First-principles data

compound, symmetry, case, method, calculated band gap Eg [eV]
BeMgSn2P4 (beryllium magnesium tin phosphide), "I-42m, tetragonal", constrained to the BeMgSn2As4 lattice, DFT (r2SCAN), 0.78